Simulation summary

Task: estimate the r2SCAN and r2SCAN+rVV10 result for defect chalcopyrite ZnIn2Te4 (remark: signs depend on the cell's orientation).
Answer: electro-optic coefficient r63 5.69 pm/V, electro-optic coefficient r41 5.17 pm/V, electro-optic coefficient r51 0.56 pm/V and electro-optic coefficient r13 0.37 pm/V

Q: What does DFT-HSE06 give for Ta on Hf's site in HfO2 in Pca21 (remark: some electrons of Ta_Hf(-4) may be the host's own; some electrons of Ta_Hf(-5) may be the host's own; Ta_Hf(-5) may not be converged)?
A: The transition level ε(4-/5-) measured from the VBM is 5.72 eV and the transition level ε(4-/5-) measured down from the CBM is 0.37 eV.

Q: What does DFT-r2SCAN give for tetragonal ordered WGe0.25Si1.75 in P4mm, No. 99?
A: The net magnetic moment μ is 0.00 μB/atom.

Q: What does DFT-r2SCAN give for hexagonal Nb4GeC2Sb in P-6m2, No. 187?
A: The unscreened Drude plasma energy is 4.68 eV, the smallest principal Drude plasma energy ħω_p is 4.53 eV, the lowest plasmon energy ħω_pl is 20.57 eV, the −ε1/ε2 at 633 nm is 0.04, the solar absorptance of an opaque sample is 42 % and the daylight transmission at 10 nm thickness is 24 %.